## BaAu2F12 (space group P-4m2)
HSE06+D3 results
cell volume: 266.9 Å³
number of formula units Z: 1